First-principles data

HSE predicts that tetragonal IrPd3Zn4 (P4/mmm) has an average DOS within approximately ±0.2 eV of the Fermi level of 0.202 states/eV per atom.
r2SCAN+rVV10 gives tetragonal Ga4SnSb2Se (I-42m) (at T = 600 K) a size of cubic forces relative to harmonic forces in per cent for classical thermal motion of 26, a percent 4-phonon contribution to τ⁻¹ of heat-carrying phonons of 22 and a coherences' conductivity κC as a percentage of total lattice thermal conductivity of 3.
r²SCAN predicts that trigonal AcGaIrO6 (P312) has an energy above the ground-state hull of 0.0 meV atom⁻¹, a cohesive energy (E_coh) of 5.37 eV/atom, a density of 7.79 g cm⁻³ and a formation energy with SOC of -1.990 eV/atom.
r²SCAN gives cubic BaSrZnGe (F-43m) an absorption cross section per particle volume (C_abs/V) for a small sphere immersed in water, 400 to 700 nm of 20 μm²/μm³ and an absorption cross section per particle volume (C_abs/V) for a small sphere immersed in water, 700 to 1350 nm of 5.9 μm²/μm³.
r²SCAN gives rhombohedral SrNi2Rh (R3m) a magnetic polarization J of 0.25 T and a DOS spin polarization at EF of -35 %.
r2SCAN shifted to the HSE06 gap+SOC predicts that tetragonal Bi2O2S (I4/mmm) has an index of refraction at 589 nm for light polarized perpendicular to the c-axis of 4.30 and a refractive index n in the crystallographic c direction at λ = 589 nm of 3.45.
HISS predicts that orthorhombic Zr3GeN (Cmcm) has an average DOS within approximately ±0.4 eV of the Fermi level of 0.331 states/eV per atom.
GGA-PBEsol gives trigonal KNaSbH (P3m1) an average electronic part of the relative permittivity of 6.281 and an orientationally averaged refractive index in the long-wavelength limit of 2.506.